According to HSE, BaW$_2$O$_6$(TeO$_3$) in Pnma has a calculated E$_g$ of 4.3 eV. At the r²SCAN level, La$_3$Pd$_7$Ag$_2$ in R$\bar{3}$m shows a lanthanum 5d occupation number per atom of 2.0, an occupied La 5d band centre relative to E$_F$ of -2.80 eV, a lanthanum 4f occupation number per atom of 0.2, an occupied La 4f band centre relative to E$_F$ of -2.44 eV, a palladium 4d occupation number per atom of 9.3 and an occupied Pd 4d band centre relative to E$_F$ of -2.99 eV. According to r²SCAN, LiTlS$_2$ in I$\bar{4}$2d has an E(VB) − E(VB−1) of 0.00 eV. According to r²SCAN, TaPd$_3$Pt$_4$ in I4/mmm has a first-neighbor distance r(Pd–Pt) of 2.74 angstrom, a first-neighbor distance r(Ta–Pt) of 2.74 angstrom and a shortest Pd–Pd distance of 2.80 angstrom.